DFT results

| compound | symmetry | method | result |
|---|---|---|---|
| Pb4SO3 | No. 215 | DFT (LDA) | unit cell volume 186.7 Å³; number of formula units Z 1 |
| MoSi | No. 65 | DFT-PBEsol | unit cell volume 56.40 Å³; number of atoms in the cell 4 |
| NiPtSi2 | No. 99 | PET-OMat-S (machine-learned potential) | unit cell volume (4 atoms) 53.22 Å³ |
| TaCuO3 | No. 167 | r²SCAN+U | unit cell volume (hexagonal axes, Z = 6) 331.8 Å³ |
| WNi4 | No. 87 | DFT-PBEsol | unit cell volume (Z = 2) 112.7 Å³ |
| Hf2BeSrN4 | No. 63 | DFT (r2SCAN) | unit cell volume (32 atoms) 383.4 Å³ |
| Ca3SrTeS3 | No. 38 | DFT (r2SCAN) | unit cell volume 425.6 Å³; number of formula units Z 2 |
| PdCd15Te15 | No. 7 | DFT (r2SCAN) | unit cell volume (Z = 2) 2130 Å³ |